Calculated properties

Within r2SCAN+DMFT at 600 K with a fixed double counting, hexagonal Zr2Mn3Ge (zirconium manganese germanide) (space group P6_3/mmc) (double counting: fixed, kelvin: 600) is found to have a proportion of states on the magnetic ions at the poorer edge of the DMFT band gap, defined as 0 if the gap is absent or set by a broad band of 0.00 %.

Within r2SCAN+DMFT at 600 K with a fixed double counting, tetragonal intermetallic V4Pd21 (space group I4/m) (double counting: fixed, bands: r2scan, kelvin: 600) is found to have a proportion of states on the magnetic ions at the poorer edge of the DMFT band gap, defined as 0 if the gap is absent or set by a broad band of 0.00 %.

orthorhombic Y4FeGe8 (yttrium iron germanide) (space group Pmm2) was studied in PBEsol+DMFT at 600 K with a fixed double counting, where its proportion of states on the magnetic ions at the poorer edge of the DMFT band gap, defined as 0 if the gap is absent or set by a broad band equals 0.00 %.

Within PBEsol+DMFT at 600 K with a fixed double counting, orthorhombic CoRhSi (cobalt rhodium silicide) (space group Cmcm) (double counting: fixed, bands: pbesol, kelvin: 600) is found to have a proportion of states on the magnetic ions at the poorer edge of the DMFT band gap, defined as 0 if the gap is absent or set by a broad band of 0.00 %.

Within r2SCAN+DMFT at 600 K with a fixed double counting, orthorhombic YMnC2 (yttrium manganese carbide) (space group Amm2) (double counting: fixed, bands: r2scan, kelvin: 600) is found to have a proportion of states on the magnetic ions at the poorer edge of the DMFT band gap, defined as 0 if the gap is absent or set by a broad band of 0.00 %.

cubic Pd3TiS4 (palladium titanium sulfide) (space group Pm-3n) (double counting: fixed, bands: pbesol, kelvin: 600) was studied in PBEsol+DMFT at 600 K with a fixed double counting, where its proportion of states on the magnetic ions at the poorer edge of the DMFT band gap, defined as 0 if the gap is absent or set by a broad band equals 0.00 %.

Within r2SCAN+DMFT at 600 K with J = 0.45 eV and a fixed double counting, rhombohedral intermetallic Ti3V2Mn3 (space group R3m) (j: 0.45, double counting: fixed, bands: r2scan, kelvin: 600) is found to have a proportion of states on the magnetic ions at the poorer edge of the DMFT band gap, defined as 0 if the gap is absent or set by a broad band of 0.00 %.

tetragonal intermetallic Mn2Fe5Al (space group P4/mmm) (double counting: fixed, bands: pbesol, kelvin: 600) was studied in PBEsol+DMFT at 600 K with a fixed double counting, where its proportion of states on the magnetic ions at the poorer edge of the DMFT band gap, defined as 0 if the gap is absent or set by a broad band equals 0.00 % and its mean long-time local moment on iron in dynamical mean-field theory equals 1.32 Bohr magnetons.

cubic intermetallic Co3Ni (space group Fm-3m) (double counting: fixed, bands: pbesol, kelvin: 600) was studied in PBEsol+DMFT at 600 K with a fixed double counting, where its proportion of states on the magnetic ions at the poorer edge of the DMFT band gap, defined as 0 if the gap is absent or set by a broad band equals 0.00 % and its mean long-time local moment on cobalt in dynamical mean-field theory equals 1.19 Bohr magnetons.

Within r2SCAN+DMFT at 600 K with U = 4.2 eV, cubic Ba2MoTcO6 (barium molybdenum technetium oxide) (space group Fm-3m) (u: 4.2, double counting: following, bands: r2scan, kelvin: 600) is found to have a proportion of states on the magnetic ions at the poorer edge of the DMFT band gap, defined as 0 if the gap is absent or set by a broad band of 0.00 %.

Within r2SCAN+DMFT at 600 K with U = 8.5 eV and a fixed double counting, orthorhombic CaNi2P4 (calcium nickel phosphide) (space group Fddd) (u: 8.5, double counting: fixed, bands: r2scan, kelvin: 600) is found to have a proportion of states on the magnetic ions at the poorer edge of the DMFT band gap, defined as 0 if the gap is absent or set by a broad band of 0.00 %.

Within r2SCAN+DMFT at 600 K with J = 0.53 eV, cubic perovskite SrCrO3 (space group Pm-3m) (j: 0.53, double counting: following, bands: r2scan, kelvin: 600) is found to have a proportion of states on the magnetic ions at the poorer edge of the DMFT band gap, defined as 0 if the gap is absent or set by a broad band of 0.00 %.

Within PBEsol+DMFT at 600 K with a fixed double counting, tetragonal intermetallic Zr2TiBi (space group I4/mcm) (double counting: fixed, bands: pbesol, kelvin: 600) is found to have a proportion of states on the magnetic ions at the poorer edge of the DMFT band gap, defined as 0 if the gap is absent or set by a broad band of 0.00 %.

Within r2SCAN+DMFT at 600 K with a fixed double counting, Hf4VC3As2 (space group P-3m1) (double counting: fixed, bands: r2scan, kelvin: 600) is found to have a proportion of states on the magnetic ions at the poorer edge of the DMFT band gap, defined as 0 if the gap is absent or set by a broad band of 0.00 %.

Within r2SCAN+DMFT at 600 K with a fixed double counting, C15 CaNi2 is found to have a proportion of states on the magnetic ions at the poorer edge of the DMFT band gap, defined as 0 if the gap is absent or set by a broad band of 0.00 %.

Within r2SCAN+DMFT at 600 K with a fixed double counting, tetragonal intermetallic YNb2Al4 (space group I4/mmm) is found to have a proportion of states on the magnetic ions at the poorer edge of the DMFT band gap, defined as 0 if the gap is absent or set by a broad band of 0.00 %.

monoclinic CoTi2S4 (cobalt titanium sulfide) (space group C2/m) (double counting: following, bands: r2scan, kelvin: 600) was studied in r2SCAN+DMFT at 600 K, where its proportion of states on the magnetic ions at the poorer edge of the DMFT band gap, defined as 0 if the gap is absent or set by a broad band equals 0.00 %.

Within PBEsol+DMFT at 600 K, cubic VO (vanadium oxide) (space group Pm-3m) (double counting: following, bands: pbesol, kelvin: 600) is found to have a proportion of states on the magnetic ions at the poorer edge of the DMFT band gap, defined as 0 if the gap is absent or set by a broad band of 0.00 %.

orthorhombic LaCoSb3 (lanthanum cobalt antimonide) (space group Pbcm) was studied in r2SCAN+DMFT at 600 K with a fixed double counting, where its proportion of states on the magnetic ions at the poorer edge of the DMFT band gap, defined as 0 if the gap is absent or set by a broad band equals 0.00 %.

Within PBEsol+DMFT at 600 K with a fixed double counting, KMnGa3 (space group Pm-3m) is found to have a proportion of states on the magnetic ions at the poorer edge of the DMFT band gap, defined as 0 if the gap is absent or set by a broad band of 0.00 %.

Ruddlesden–Popper Sr3V2O7 (double counting: following, kelvin: 600) was studied in r2SCAN+DMFT at 600 K, where its proportion of states on the magnetic ions at the poorer edge of the DMFT band gap, defined as 0 if the gap is absent or set by a broad band equals 0.00 %.

Within r2SCAN+DMFT at 600 K with a fixed double counting, trigonal Ti3TaIn2C2 (titanium tantalum indium carbide) (space group P3m1) is found to have a proportion of states on the magnetic ions at the poorer edge of the DMFT band gap, defined as 0 if the gap is absent or set by a broad band of 0.00 %.

Within PBEsol+DMFT at 600 K with a fixed double counting, orthorhombic intermetallic FeNi4Al6 (space group Immm) (double counting: fixed, bands: pbesol, kelvin: 600) is found to have a proportion of states on the magnetic ions at the poorer edge of the DMFT band gap, defined as 0 if the gap is absent or set by a broad band of 0.00 %.

Within PBEsol+DMFT at 600 K with a fixed double counting, trigonal intermetallic TiPd2Al3 (space group P-3m1) (double counting: fixed, bands: pbesol, kelvin: 600) is found to have a proportion of states on the magnetic ions at the poorer edge of the DMFT band gap, defined as 0 if the gap is absent or set by a broad band of 0.00 %.